{"compound": "BaWN3", "space_group": "P21/c", "method": "HSE06", "computed band gap [eV]": 2.29}
{"compound": "Ca3PdGa3Ge2", "space_group": "#189", "system": "ε_biax = +3% in the (0001) plane", "method": "r²SCAN", "computed band gap [eV]": 0.00}